| crystal | symmetry | functional | magnetic moment [μB/formula unit] |
|---|---|---|---|
| B2 CoFe | Pm-3m, no. 221 | revPBE | 4.59 |